First-principles data

Compound & Space group & Method & Result \\
\hline
BaF$_4$ & No. 11 & r²SCAN & isochoric heat capacity (50 K) 31.0 J/(mol K); isochoric heat capacity (100 K) 66.5 J/(mol K); isochoric heat capacity (200 K) 100.0 J/(mol K); isochoric heat capacity (298 K) 112.0 J/(mol K); isochoric heat capacity (600 K) 121.0 J/(mol K); isochoric heat capacity (1000 K) 123.5 J/(mol K) \\
CuFeNi$_2$ & No. 123 & r²SCAN & energy above hull 70 meV/atom; cohesive energy 4.49 eV/atom; states at Fermi level 0.60 per eV per atom; unenhanced Sommerfeld coefficient 5.68 mJ/(mol K²); density 8.89 g/cm³ \\